Simulation summary

Ba3Pb3Nb4S16 in C2/m by PBEsol → unit cell volume 1417 Å³, number of atoms in the cell 52
Zr5Sb4 in P6_3/mcm by r2SCAN+rVV10 → volume of the conventional unit cell (18 atoms) 396.4 Å³
CsSnBi in Imm2 by r2SCAN+rVV10 → volume of the unit cell (Z = 4) 498.5 Å³
MgS2O7 (magnesium pyrosulfate) in C2 by HSE06 → unit-cell volume (20 atoms) 287.4 Å³